Computed values

## hexagonal ErIr3B2 (#191)
r²SCAN results
volume of the conventional unit cell (6 atoms): 79.44 Å³

## cubic Mg6Ga2N (#225)
HSE06 results
volume of the conventional unit cell (36 atoms): 639.6 Å³

## trigonal Ca2Mg3CdAs4 (#156)
r2SCAN+rVV10 results
volume of the conventional unit cell: 232.4 Å³
number of formula units Z: 1

## rhombohedral Ca2BN2Cl (#166)
r2SCANh results
volume of the conventional unit cell (hexagonal axes, 18 atoms): 315.4 Å³
volume per atom: 17.52 Å³